Calculated properties

MgSb2H4F16 in P-1, No. 2 by r2SCAN+rVV10 → number of electrons in occupied 5s states per Sb atom 0.6, occupied Sb 5s band centre relative to the VBM -6.85 eV, number of electrons in occupied 5p states per Sb atom 0.8, occupied Sb 5p band centre relative to the VBM -3.50 eV, number of electrons in occupied 1s states per H atom 0.3, occupied H 1s band centre relative to the VBM -5.36 eV
Sn2O3 in R-3, +2.4% biaxial strain in the (0001) plane, other dimensions held by ωB97X → calculated Eg^dir 7.685 eV
Ba3Sb4O in P2_1/c, No. 14 by r2SCAN+rVV10 → me* (DOS) 1.2 m_e, Nc at 300 K 3.1e+19 cm^-3, CB1–CB2 separation 0.00 eV, valence-band hole effective mass 0.85 m_e, valence band DOS mass 1.5 m_e, effective density of states at the valence band edge at 300 K 4.4e+19 cm^-3
LiMgP in P6_3mc, No. 186 by r2SCAN → crystallographic density Dx 1.91 g/cm3, ΔE vs. competing phases 102 meV atom⁻¹, E_coh 3.03 eV atom⁻¹
LiAc3Mn2O9 in P-3m1 by r2SCAN + SOC → magnetic anisotropy energy density -0.070 MJ/m³, magneto-crystalline anisotropy energy E_MCA -0.039 meV per magnetic atom
GdTeCl in P4/nmm by r2SCAN+rVV10 → θCW -0.16 K
Na3Ca2USe6 in C2/m, No. 12 by r2SCAN+rVV10 → me* (DOS) 7.2 m_e, Nc at 300 K 4.9e+20 cm^-3, CB1–CB2 separation within the CBM spin channel 0.00 eV, valence band DOS mass 23 m_e, effective density of states at the valence band edge at 300 K 2.7e+21 cm^-3, separation of the two highest valence bands in the VBM spin channel 0.21 eV
Co5Ga4Al in P4/mmm by HSE06 (remark: doubtful: it includes the strain energy of another functional's geometry) → heat of formation -0.1 eV atom⁻¹
InTi3N2 in P6_3/mmc, No. 194 by r2SCAN → electrical resistivity of a square nanowire 8 nm wide at 300 K (r2SCAN, with any SOC correction) 95.7 μΩ·cm, Drude relaxation time at 300 K (r2SCAN, with any spin-orbit correction) 8.0 fs, phonon contribution to the electrical resistivity at 77 K (Ziman formula) 5.57 μΩ·cm, plasma energy ħω_p calculated with r2SCAN, including any SOC shift 2.82 eV, temperature coefficient of the phonon-limited resistivity at 300 K (r2SCAN, with any spin-orbit correction) 0.449 % per K, resistivity along the most resistive direction divided by that along the least resistive (r²SCAN, any spin-orbit correction included) 1.04
BaU2S5 in P2_1/c, No. 14 by r2SCAN → formation energy relative to the convex hull 0.0 meV atom⁻¹, E_coh 5.51 eV atom⁻¹, crystallographic density Dx 6.69 g/cm3, heat of formation with spin-orbit effects included -2.042 eV atom⁻¹
LaIrSb2 in Cmmm, 121Sb Mössbauer spectrum by r2SCAN+rVV10 → antimony isomer shift referenced to InSb 0.26 mm/s, Mössbauer quadrupole coupling of antimony -10.97 mm/s, electric field gradient (EFG) Vzz at antimony nuclei 25.0 ×10²¹ V/m², EFG asymmetry (Sb) 0.29
AgSc(CO3)2 in C2/c, No. 15 by r2SCAN → rms displacement of C along the a axis at 298 K 0.088 Å, √⟨u_b²⟩ of C at 298 K 0.096 Å, rms displacement of C along c at 298 K 0.089 Å, rms displacement of O along the a axis at 298 K 0.114 Å, √⟨u_b²⟩ of O at 298 K 0.137 Å, rms displacement of O along c at 298 K 0.111 Å
Mg2CdB30C6N24 (0001) surface in P-3, No. 147 by r2SCAN → surface IP 5.6 eV
Y2InO4Br in Cmcm, No. 63 by r2SCAN → heat of formation -3.0 eV atom⁻¹
TaCoIrAl5 in P2, No. 3, P2 order by r2SCAN → heat of formation -0.4 eV atom⁻¹
Cs7Au5O2 in Immm, No. 71 by r2SCAN → ∂Eg/∂p 42.0 meV/GPa, calculated dE_g/d ln V -0.67 eV, calculated rate of change of the minimum vertical gap with the natural logarithm of volume -0.72 eV, modulus of hydrostatic compression 16.0 GPa